DFT results

crystal	space group	theory	remark	result
ZrC2	P6/mmm	AM05	-	unit-cell volume (3 atoms) 28.05 Å³
TiTa2Al4	I4/mmm	PBEsol	-	unit-cell volume 235.3 Å³; number of formula units Z 2
Ni3Al4	C2/m	PBEsol	-	unit-cell volume (14 atoms) 196.3 Å³
TiTaNi2AlSi3	Pmm2	MACE-MPA-0 (machine-learned potential)	-	unit-cell volume (Z = 1) 108.6 Å³
Al2In4P2As3Sb	P1	PBEsol+D3	-	unit-cell volume (Z = 1) 314.5 Å³
BN (boron nitride)	P-6m2	vdW-DF-C09	-	unit-cell volume 33.86 Å³; number of atoms in the cell 4; volume per atom 8.466 Å³
Pb2SnTiO6	P4mm	PBEsol	-	unit-cell volume 131.7 Å³; number of formula units Z 1
Pd3Te	I-4	r²SCAN+SOC	-	unit-cell volume 557.1 Å³; number of formula units Z 8; volume per atom 17.41 Å³
vacancy-ordered double perovskite rubidium hexabromostannate	-	r²SCAN+rVV10	-	unit-cell volume (Z = 4) 1187 Å³
Na2InBS4	I-4	optPBE-vdW	-	unit-cell volume 351.7 Å³; number of atoms in the cell 16
MoSi2C3	P3m1	PBE	-	unit-cell volume (Z = 2) 135.1 Å³; volume per atom 11.26 Å³
MgBe2Te3	Cc	PET-OMAD-S (machine-learned potential)	-	unit-cell volume 609.8 Å³; number of atoms in the cell 24
Ag2Al2S3Te	C2	PBEsol	-	unit-cell volume 363.0 Å³; number of atoms in the cell 16; volume per atom 22.69 Å³
MnAuAg	I4mm	r2SCAN	-	unit-cell volume (Z = 2) 100.3 Å³
CaLaZn4	F-43m	LDA	-	unit-cell volume 451.0 Å³; number of formula units Z 4
TiVO4	Pc	r²SCAN+U	-	unit-cell volume (Z = 2) 120.8 Å³; volume per atom 10.07 Å³
InGaNAs	Pm	r2SCAN	-	unit-cell volume (Z = 2) 152.4 Å³
ZrPt4Sn	F-43m	PBEsol	-	unit-cell volume (24 atoms) 415.9 Å³
ScRuP	P-62m	PBE	-	unit-cell volume (9 atoms) 135.4 Å³; volume per atom 15.05 Å³
CdZn4Se3Te2	C2	SevenNet-0 (machine-learned potential)	-	unit-cell volume (20 atoms) 542.1 Å³
LaAlSn	P-6m2	r2SCAN	-	unit-cell volume (Z = 1) 80.43 Å³
CoPtPd2Si5	P3m1	r²SCAN+SOC	-	unit-cell volume (Z = 1) 137.0 Å³
CaRuCoAs2	I-4m2	MACE-MPA-0 (machine-learned potential)	doubtful: it relaxed to a cell whose proportions differ from the given one's by over 8%	unit-cell volume 176.8 Å³; number of formula units Z 2
ThRhSb2	P4/nmm	PBEsol	-	unit-cell volume 186.0 Å³; number of formula units Z 2; volume per atom 23.25 Å³
Cu2ZrP2	P-3m1	MS-PBEl	-	unit-cell volume 76.86 Å³; number of formula units Z 1
LiCo4GaSe6	P6_3	r2SCAN	-	unit-cell volume 527.0 Å³; number of atoms in the cell 24
CaMnSe2	P-3m1	r2SCAN	-	unit-cell volume 92.52 Å³; number of formula units Z 1
ordered Sn0.5Ge0.5O2	P-42_1m	SevenNet-l3i5 (machine-learned potential)	-	unit-cell volume (12 atoms) 133.9 Å³
wurtzite indium phosphide	P6_3mc	MACE-MPA-0+D3(BJ) (machine-learned potential)	-	unit-cell volume 103.5 Å³; number of atoms in the cell 4
L21 Ni2HfSn	-	optB88-vdW	-	unit-cell volume (16 atoms) 246.6 Å³
K2CuCoO4	I-4	r2SCAN	-	unit-cell volume (Z = 2) 232.0 Å³
La2Pt2Si3Ge	Amm2	r2SCAN	-	unit-cell volume 320.3 Å³; number of formula units Z 2